With r2SCAN+rVV10, we obtain for the antifluorite Rh2P (111)/cubic BAs (111)B interface a shortest distance across of 2.11 Å and an interface dipole of -0.42 eV.

Calculations on the tetragonal NbP (001)/hexagonal BaNiO3 (11-20) interface with r2SCAN+rVV10 yield a shortest distance across of 1.82 Å.